First-principles data

Task: estimate the AMSET (r2SCAN's bands fitted to HSE06's, with spin-orbit coupling) result for BaPbTi₂O₆ [P4mm, no. 99] (temperature: 300, bands: hse06, carriers: holes, doping: 19).
Answer: AMSET thermopower at room temperature for 10¹⁹ cm⁻³ hole doping 176 μV K⁻¹, (S²σ)_max for hole doping (AMSET, T = 300 K) 4.2 μW/(cm K²) and peak p-type ZT at room temperature with an assumed lattice thermal conductivity 0.12